Calculated properties

compound  symmetry  theory  result
Sc2CsGe2  I4/mmm  r2SCAN+rVV10  unit cell volume 321.7 Å³; number of formula units Z 2
Cs2W3O12Te  P63  rev-vdW-DF2  unit cell volume (Z = 2) 582.1 Å³; volume per atom 16.17 Å³
TiTa2S6  P-31m  r2SCAN  unit cell volume 183.6 Å³; number of formula units Z 1; volume per atom 20.40 Å³
Cs3PuSb2Te6  C2/m  r2SCAN+rVV10  cell volume V 951.8 Å³; number of atoms in the cell 24
RhMg2Si  F-43m  r2SCAN  unit cell volume (16 atoms) 237.8 Å³; volume per atom 14.86 Å³
PtNiCuAl3  P3m1  r2SCAN+rVV10  unit cell volume (6 atoms) 77.70 Å³
Al2Sr3As4  C2/c  r2SCAN  unit-cell volume 973.1 Å³; number of atoms in the cell 36
BaZnOSe  Cmcm  HSE06  cell volume 336.0 Å³; number of formula units Z 4; volume per atom 21.00 Å³
HfWN  P31m  r2SCAN  unit cell volume 121.1 Å³; number of formula units Z 3; volume per atom 13.46 Å³
Na2SiO3  Cmc21  HSEsol  conventional cell volume 301.7 Å³; number of formula units Z 4
C13H16N6O  P-1  r2SCAN+rVV10  cell volume V 604.8 Å³; number of formula units Z 2
Bi3SbSi2O10  P1  r2SCAN  unit cell volume 223.6 Å³; number of atoms in the cell 16
Sn3VSe8  P-3m1  r2SCAN+D3(BJ)  unit-cell volume 294.8 Å³; number of atoms in the cell 12
Ru2Ga2Cu3CaO12  Pn-3  r2SCAN+U  volume of the conventional unit cell (Z = 2) 400.8 Å³; volume per atom 10.02 Å³
CsBiTe2  R3m  PBEsol  conventional cell volume (hexagonal axes) 476.2 Å³; number of formula units Z 3
HgCd2SSe2  P3m1  PBEsol  cell volume (6 atoms) 163.1 Å³